First-principles data

In2GaAl3As6 [P3m1]
functional: r²SCAN
unit cell volume (12 atoms): 295.8 Å³

KTaN2 [I-42d]
functional: LAK
unit-cell volume (Z = 4): 298.9 Å³

monoclinic K-Na-Bi compound KNaBi2 [P21/c, monoclinic]
functional: r2SCAN+rVV10
volume of the conventional unit cell: 576.0 Å³
number of formula units Z: 4

tetragonal strontium titanium oxide SrTiO3 [P4mm, tetragonal]
functional: SevenNet-l3i5 (machine-learned potential)
cell volume V: 61.78 Å³
number of atoms in the cell: 5